## tetragonal Ti₄CoAg (space group P4/mmm)
r2SCAN results
NN Ti–Co separation: 2.58 Å
dNN(Ti–Ti): 2.80 Å
NN Ti–Ag separation: 2.91 Å

## monoclinic CdUO₂(TeO₃)₂ (space group C2/m)
r2SCAN+rVV10 results
NN U–O separation: 1.80 Å
NN Te–O separation: 1.84 Å
NN Cd–O separation: 2.22 Å

## tetragonal Ag₂CuInSe₄ (space group I4̄2m)
r2SCAN results
NN Cu–Se separation: 2.41 Å
NN In–Se separation: 2.62 Å
NN Ag–Se separation: 2.66 Å

## rhombohedral NaCeIn₂Br₆ (space group R3)
r2SCAN+U results
NN Ce–Br separation: 2.90 Å
NN Na–Br separation: 2.93 Å
NN In–Br separation: 3.28 Å